Simulation summary

| Formula | Space group | Functional | Result |
|---|---|---|---|
| Ta5Sc | P-62m, no. 189 | r2SCAN | unit-cell volume (6 atoms) 115.0 Å³; volume per atom 19.16 Å³ |
| Pd2Co6B | P4/mmm, no. 123 | r2SCAN | conventional cell volume (9 atoms) 106.9 Å³ |
| TiO2(B) | C2/m, no. 12 | Buckingham (force field) | unit cell volume (24 atoms) 286.5 Å³ |
| Mn2KAsTe | I4mm, no. 107 | r2SCAN+rVV10 | volume of the unit cell 258.5 Å³; number of atoms in the cell 10 |
| Au4TiMg | Cmmm, no. 65 | r2SCAN+SOC | conventional cell volume 202.6 Å³; number of atoms in the cell 12; volume per atom 16.89 Å³ |
| VNi3Te2Se2 | Cmm2, no. 35 | r2SCAN | unit cell volume (16 atoms) 345.9 Å³; volume per atom 21.62 Å³ |
| HgCuTl2I6 | C2/m, no. 12 | r2SCAN+rVV10 | cell volume 754.4 Å³; number of formula units Z 2 |
| Ba2CeGeO6 | Fm-3m | r2SCAN | conventional cell volume (40 atoms) 574.4 Å³; volume per atom 14.36 Å³ |
| monoclinic As2Se3 | P21/c | r2SCAN+rVV10 | unit cell volume 523.0 Å³; number of formula units Z 4 |
| ZrTaRu2 | Fm-3m | PBEsol | cell volume (Z = 4) 257.6 Å³ |
| wurtzite CdSe | - | revTPSS | unit cell volume 116.5 Å³; number of formula units Z 2 |
| In3Os | P42/mnm, no. 136 | PET-OMat-S (machine-learned potential) | volume of the unit cell (16 atoms) 372.3 Å³ |
| AlInSb2 | C2, no. 5 | PET-OMAD-S (machine-learned potential) | cell volume V 253.8 Å³; number of atoms in the cell 8; volume per atom 31.72 Å³ |
| Ir3Mg | Imm2, no. 44 | SCAN | volume of the unit cell 110.3 Å³; number of formula units Z 2 |
| Sc3SiSe2 | Immm, no. 71 | PET-OMat-S (machine-learned potential) | unit-cell volume (Z = 2) 247.3 Å³; volume per atom 20.61 Å³ |
| ilmenite-type VCuO3 | R-3, no. 148 | PET-MAD-S 1.6 (machine-learned potential) | volume of the conventional unit cell (hexagonal axes, Z = 6) 298.1 Å³ |
| Hg4S3Se | I4/mmm, no. 139 | MS-PBEl | unit-cell volume (16 atoms) 350.7 Å³ |
| Cr2TiTe2S4 | Cm, no. 8 | rVV10 | unit cell volume (18 atoms) 402.5 Å³ |
| Ir3Ta | R-3m, no. 166 | r2SCAN | unit cell volume (hexagonal axes) 533.3 Å³; number of atoms in the cell 36 |
| HgCdRb2F6 | Fm-3m, no. 225 | PBE | volume of the unit cell 760.9 Å³; number of formula units Z 4 |
| TaZrS4 | P2/m, no. 10 | r2SCAN+rVV10 | unit cell volume (6 atoms) 125.7 Å³; volume per atom 20.95 Å³ |
| BaK2I4 | Pbam, no. 55 | r2SCAN+rVV10 | cell volume (14 atoms) 650.4 Å³ |
| ScSr2AsO6 | Fm-3m, no. 225 | r2SCAN | unit cell volume 476.4 Å³; number of atoms in the cell 40 |
| orthorhombic CaTiO3 | Pnma | HSE06 | cell volume (Z = 4) 221.5 Å³ |
| Zn2Ag2Ca | I4/mmm, no. 139 | PET-MAD-S 1.6 (machine-learned potential) | volume of the conventional unit cell 199.8 Å³; number of atoms in the cell 10; volume per atom 19.98 Å³ |
| Re2W5O22 | C2, no. 5 | r2SCAN+U+rVV10 | volume of the conventional unit cell (Z = 2) 805.0 Å³; volume per atom 13.88 Å³ |
| Rh2CoO4 | P21/m, no. 11 | r2SCAN+U | unit-cell volume (14 atoms) 145.2 Å³ |
| γ-InSe | - | r2SCAN+rVV10 | volume of the conventional unit cell (hexagonal axes, Z = 6) 353.3 Å³ |
| PtNiGeSi | Pmc21 | PBEsol | unit-cell volume 112.2 Å³; number of atoms in the cell 8 |
| Li2GeS3 | Imm2, no. 44 | PBEsol | unit-cell volume 241.2 Å³; number of atoms in the cell 12 |
| ZrSnSrBaO6 | F-43m, no. 216 | PBEsol | unit cell volume (40 atoms) 563.2 Å³ |
| VTiMgO4 | P4122, no. 91 | r2SCAN+rVV10 | volume of the unit cell (Z = 4) 298.5 Å³; volume per atom 10.66 Å³ |